- Ba2HgF8 [Immm]: DFT (r2SCAN) P(E_F) -48 %
- Nb2WSe2S4 [Cm]: r²SCAN+rVV10 P(E_F) -21 %
- SrNiRhSi2 [I-4m2]: DFT (r2SCAN) P(E_F) -12 %
- Sr8Mn2FeN8 [C2/m]: DFT (r2SCAN) P(E_F) 100 %